Computed values

BaAl<sub>2</sub>(P<sub>2</sub>O<sub>7</sub>)<sub>2</sub> (space group P-1), Si on the Al site (SiAl) / DD-RSH-CAM / (+/-) transition level above the valence band: 8.32 eV / (+/-) transition level below the conduction band: 1.96 eV
B2NP (space group Pmn21) / GGA-PBEsol / G<sub>Hill</sub>: 205.1 GPa / modulus of elasticity (Hill average): 473.5 GPa / ν<sub>VRH</sub>: 0.154 / hardness (Vickers, empirical estimate): 30.97 GPa / longitudinal acoustic velocity (polycrystalline average): 12.46 km s⁻¹
Sc<sub>3</sub>Co (space group Immm) / r²SCAN / unscreened intraband plasma energy: 3.60 eV / minimum Drude plasma frequency over polarization directions: 3.08 eV / energy of the lowest plasmon mode: 7.92 eV / solar absorptivity of the opaque material: 48 % / fraction of daylight transmitted by a 10-nm-thick film: 27 % / width of the photon-energy range with hyperbolic dispersion: 0.00 eV
francisite-type BiCu<sub>3</sub>O<sub>2</sub>(SeO<sub>3</sub>)<sub>2</sub>I / r²SCAN+U+rVV10 / formation enthalpy: -0.95 eV/atom
Rh<sub>2</sub>FeAl (space group P4/mmm) / r²SCAN / imaginary part of the interband dielectric function at 3 eV: 20 / imaginary part of the interband dielectric function at 5 eV: 6.8
Pd<sub>2</sub>Au<sub>3</sub> (space group Cmcm), (510)-oriented surface / r²SCAN / work function Φ: 5.25 eV
PbPd2Pa2S6 (space group P-1) / r²SCAN / formation enthalpy: -1.26 eV/atom
MgNbNi<sub>4</sub> (space group F-43m) / r²SCAN / L*: 82 / color coordinate a*: -5 / b* value: 0.00 / CIELAB chroma C*: 5
CsK<sub>2</sub>Ho(PO<sub>4</sub>)<sub>2</sub> (space group P-3m1) / r²SCAN / average Cs vibrational frequency ω<sub>av</sub>: 66 1/cm / average K vibrational frequency ω<sub>av</sub>: 126 1/cm / average Ho vibrational frequency ω<sub>av</sub>: 145 1/cm / average P vibrational frequency ω<sub>av</sub>: 645 1/cm / average O vibrational frequency ω<sub>av</sub>: 467 1/cm
Ag(111) deposited on In<sub>2</sub>Ge<sub>2</sub>O<sub>7</sub>(010) / r²SCAN+rVV10 / shortest interatomic distance across the interface: 2.30 Å / interface dipole Δ: -0.589 eV
CrCoRh6 (space group P4/mmm) / r²SCAN / N(E<sub>F</sub>): 0.89 per eV per atom
RbLaCu<sub>2</sub>F<sub>8</sub> (space group I422) / r²SCAN+U / magnetization M: 0.00 μB per atom